Calculated properties

| Compound | Space group | Functional | Result |
|---|---|---|---|
| thallium bismuth telluride | R3m | PET-MAD-S 1.6 (machine-learned potential) | E_form -0.37 eV atom⁻¹ |
| Ti₂MoAu | P4/mmm | r2SCAN meta-GGA | interband imaginary permittivity ε″ at 0.5 eV 61; interband imaginary permittivity ε″ at 0.75 eV 33; interband imaginary permittivity ε″ at 1 eV 30; interband imaginary permittivity ε″ at 1.25 eV 26; interband imaginary permittivity ε″ at 1.5 eV 23; interband imaginary permittivity ε″ at 2 eV 32 |